Crystal; Symmetry; Theory; Magnetic ions' share of the states at the poorer edge of that gap [%]
Y3MoO6; R-3; r2SCAN+DMFT at 600 K; 79
LiCaCrF6; P-31c; r2SCAN+DMFT at 600 K; 88